Simulation summary

DFT-r2SCAN run on Sr2Ag2RuO6 [C2/m, No. 12] finished: theoretical Eg (insulating spin channel) = 0.68 eV
DFT-r2SCAN run on ZrTaSn [I4/mmm, No. 139] finished: reflectivity for light of wavelength 450 nm = 48 %, reflectivity for light of wavelength 550 nm = 50 %, reflectivity for light of wavelength 633 nm = 55 %, reflectivity for light of wavelength 650 nm = 55 %
HSE06+D3(BJ) run on Zr3SSe4Te [P3m1, No. 156], arsenic-for-sulfur substitution (AsS), 1-in-4 replacement (remark: doubtful: the average over energy may be far from the value at the Fermi level itself, and can even change the other way) finished: mean density of states in a window of roughly ±0.4 eV centred on EF = 0.092 states/eV per atom
DFT-r2SCAN run on GeV2S4 [P-3m1, No. 164] finished: mean atomic volume = 18.9 Å^3/atom
r2SCAN with spin–orbit coupling run on MnIr2Te6 [C2/m] finished: orbital magnetic moment of manganese with spins along the b axis = 0.071 Bohr magnetons
r2SCAN+U run on KSrMnO4 [P212121] finished: μ_Mn = 1.53 Bohr magnetons
r2SCAN+rVV10 with HSE06 band edges run on ZnMoTeO6 [P21212, No. 18], fluorine-for-oxygen substitution (FO), growth environment most conducive to this defect, lattice site 4c (0.22, 0.67, 0.11) finished: formation energy with the Fermi level at midgap = 0.21 eV
r2SCAN+rVV10 run on ordered In0.125Ga0.875Sb [F-43m, No. 216] finished: phononic thermal conductivity κph parallel to the crystallographic a axis at 300 K from the BTE at the r2SCAN level = 21.10 W/m-K, phonon thermal conductivity along b at 300 K from r²SCAN Boltzmann transport calculations = 21.10 W/m-K, lattice thermal conductivity along the c axis at 300 K (BTE, r2SCAN) = 21.10 W/m-K, cutoff MFP giving half of the total lattice thermal conductivity at 300 K by the BTE with the r2SCAN meta-GGA = 320.6 nm, Tr(κL)/3 of the isotopically pure material at 300 K (BTE, r2SCAN functional) = 21.39 W/m-K, four-phonon scattering fraction for heat-carrying modes at 300 K from the Boltzmann transport equation with r2SCAN = 16.7 %; vs measured: In0.125Ga0.875Sb (alloy, F-43m): thermal conductivity 0.08 W/(cm K) (polycrystal, 300 K)